First-principles data

## Hf2As2Se in P-3m1
AM05 results
cell volume V (Z = 1): 109.1 Å³
volume per atom: 21.81 Å³

## Sr$_3$NiO$_4$F in I4/mcm
PBE+U results
unit cell volume (Z = 4): 533.2 Å³
volume per atom: 14.81 Å³

## cesium sodium thorium fluoride CsNaThF$_6$ in R$\bar{3}$
DFT-r2SCAN results
conventional cell volume (hexagonal axes, 54 atoms): 894.8 Å³
volume per atom: 16.57 Å³

## Ge$_2$NbO$_6$ in P2$_1$/c
DFT-r2SCAN results
unit cell volume (Z = 4): 360.0 Å³
volume per atom: 10.00 Å³

## Ge$_2$S$_3$F$_2$ in P2$_1$/c
r²SCAN+rVV10 results
unit cell volume (28 atoms): 590.8 Å³

## Cd$_2$SnSe$_3$S in Cm
DFT-PBEsol results
volume of the unit cell (Z = 2): 392.0 Å³

## Ti-Mo compound Ti$_3$Mo in Fm$\bar{3}$m
DFT-PBE results
cell volume V (16 atoms): 264.6 Å³
volume per atom: 16.54 Å³

## palladium platinum antimonide PdPtSb$_2$ in P$\bar{3}$m1
vdW-DF2 results
conventional cell volume (Z = 1): 95.43 Å³

## Sc-Mg-Ga-Al compound Sc$_2$Mg$_3$Ga$_6$Al$_9$ in R$\bar{3}$m
DFT-r2SCAN results
unit cell volume (hexagonal axes, Z = 3): 1026 Å³

## bismuth tungsten oxide Bi$_2$W$_3$O$_{12}$ in P2$_1$/c
DFT-HSE06 results
unit cell volume: 973.8 Å³
number of formula units Z: 4

## IrSiS in Pc
r²SCAN+rVV10 results
cell volume V (12 atoms): 188.0 Å³

## ordered Zr$_{0.5}$Ti$_{1.5}$NbN$_3$ in P4/mmm
PET-MAD-S 1.6 (machine-learned potential) results
volume of the conventional unit cell: 125.6 Å³
number of atoms in the cell: 12

## Bi$_2$STe$_2$ in R3m
revPBE+D3(BJ) results
unit cell volume (hexagonal axes): 446.5 Å³
number of atoms in the cell: 15
volume per atom: 29.77 Å³

## scandium titanium nitride ScTi$_3$N$_4$ in P6$_3$/mmc
DFT-HSE06 results
unit cell volume (Z = 2): 155.6 Å³

## strontium tungsten germanide SrW$_5$Ge$_3$ in Pmma
DFT-r2SCAN results
unit cell volume (Z = 4): 680.4 Å³

## TiSiO4 in P63mc
PBEsol+U results
unit cell volume (12 atoms): 249.5 Å³
volume per atom: 20.79 Å³

## LiNbO$_3$ (LN) in R3m
PET-OMat-S (machine-learned potential) results
unit cell volume (hexagonal axes): 195.5 Å³
number of atoms in the cell: 15

## Y-Au-Zn compound Y$_4$AuZn in P4/mmm
SevenNet-0 (machine-learned potential) results
cell volume: 159.6 Å³
number of formula units Z: 1

## B$_4$N$_3$P in P$\bar{4}$3m
DFT-PBEsol results
volume of the conventional unit cell (8 atoms): 58.15 Å³
volume per atom: 7.269 Å³

## CuBTeS in Cc
DFT-r2SCAN results
unit cell volume: 281.3 Å³
number of atoms in the cell: 16

## wurtzite ZnO in P63mc
DFT-r2SCAN results
volume of the unit cell (Z = 2): 47.24 Å³
volume per atom: 11.81 Å³

## SnZn$_3$SeTe$_3$ in R3m
PET-OMAD-S (machine-learned potential) results
volume of the unit cell (hexagonal axes, Z = 3): 613.7 Å³

## Pt-Co-Cu-Al compound Pt$_4$CoCuAl$_6$ in I4/mmm
DFT-PBEsol results
unit-cell volume: 326.3 Å³
number of formula units Z: 2
volume per atom: 13.60 Å³

## V-Rh-Ag compound VRh$_2$Ag in Ama2
DFT-PBEsol results
unit-cell volume: 223.5 Å³
number of formula units Z: 4